First-principles data

Formula, Space group, Functional, Result
tetragonal NaZn2InTe4, "I-42m, No. 121", r2SCAN with spin–orbit coupling, valence-band spin-orbit splitting Δ_SO 0.82 eV; spin splitting of the valence band 0.00 meV; spin splitting Δ_CB 0.00 meV
inverse perovskite potassium auride oxide, -, r2SCAN with spin–orbit coupling, valence-band spin-orbit splitting Δ_SO 0.025 eV; spin splitting of the valence band 0.00 meV; valence-band spin-splitting strength α_v 0.00 eV Å; spin splitting Δ_CB 0.00 meV; coefficient α of the linear-in-k spin splitting in the conduction band 0.00 eV Å